| compound | symmetry | method | remark | result |
|---|---|---|---|---|
| SnGeO2S2 | Cmmm | PBE | - | unit-cell volume (12 atoms) 191.3 Å³ |
| NbY | P-6m2 | PET-OMAD-S (machine-learned potential) | - | unit-cell volume (2 atoms) 45.13 Å³ |
| Ca2SnTe3 | P-3m1 | PET-OMat-S (machine-learned potential) | - | unit-cell volume (6 atoms) 198.8 Å³; volume per atom 33.13 Å³ |
| Cu2Ge3O8 | C2/m | PET-OMat-S (machine-learned potential) | not the ground state | unit-cell volume (26 atoms) 280.2 Å³; volume per atom 10.78 Å³ |
| C40 niobium disilicide | P6_222 | PBEsol | - | unit-cell volume 129.4 Å³; number of atoms in the cell 9; volume per atom 14.37 Å³ |
| SnCs2Sb2 | Ibam | rev-vdW-DF2 | - | unit-cell volume 936.0 Å³; number of atoms in the cell 20 |
| Co4Nb2TiGe4 | Imm2 | r²SCAN | - | unit-cell volume (Z = 2) 300.0 Å³; volume per atom 13.64 Å³ |
| FeSi2 | P4/mmm | PET-OMat-S (machine-learned potential) | - | unit-cell volume 37.54 Å³; number of atoms in the cell 3 |
| PtVS4 | P2/m | PBE+D3(BJ) | - | unit-cell volume (6 atoms) 104.3 Å³; volume per atom 17.39 Å³ |
| HfTi2C2Bi | P6_3/mmc | r²SCAN | - | unit-cell volume 176.6 Å³; number of formula units Z 2; volume per atom 14.72 Å³ |
| chalcopyrite CdSiSb2 | - | r²SCAN | - | unit-cell volume 485.1 Å³; number of atoms in the cell 16 |
| CoGa2S4 | I-4 | r2SCAN+rVV10 | - | unit-cell volume (Z = 2) 284.1 Å³; volume per atom 20.29 Å³ |
| Al5Rh4Nb | P4/mmm | r²SCAN | - | unit-cell volume (10 atoms) 138.9 Å³; volume per atom 13.89 Å³ |
| CoCaNaH6 | F-43m | PBEsol | - | unit-cell volume 329.9 Å³; number of formula units Z 4 |
| SnGeSeTe | P4mm | PBE | - | unit-cell volume 117.6 Å³; number of atoms in the cell 4; volume per atom 29.41 Å³ |
| Ga3Ta4Zr2C3 | C2/c | r²SCAN | - | unit-cell volume (Z = 4) 715.7 Å³; volume per atom 14.91 Å³ |